Calculations on Ge₃Si₇ [Cm] with Tersoff (force field) yield a conventional cell volume of 415.3 Å³ and a number of formula units Z of 2. With rev-vdW-DF2, we obtain for MoO₃ [Cmcm] a volume of the conventional unit cell of 203.6 Å³, a number of atoms in the cell of 16 and a volume per atom of 12.72 Å³. Calculations on Na₂ZrF₆ [P-62m] with r2SCAN+D3(BJ)-ATM yield a unit-cell volume of 99.67 Å³ and a number of formula units Z of 1. With PBEsol, we obtain for half-Heusler TiPdGe a unit cell volume (Z = 4) of 203.5 Å³. With PET-OMat-S+D3(BJ) (machine-learned potential), we obtain for AgZn₂AlSe₄ [Pm] a cell volume V of 189.3 Å³, a number of atoms in the cell of 8 and a volume per atom of 23.66 Å³. Calculations on Sr2ZrO3F2 [P4/nmm] with r²SCAN yield a unit cell volume of 249.7 Å³ and a number of atoms in the cell of 16. Calculations on Nb3MoS8 [R3m] with vdW-DF3-opt2 yield a volume of the unit cell (hexagonal axes) of 670.4 Å³, a number of formula units Z of 3 and a volume per atom of 18.62 Å³. With r²SCAN, we obtain for LaMg₃N₃ [P6₃/mmc] a unit cell volume (Z = 2) of 200.3 Å³.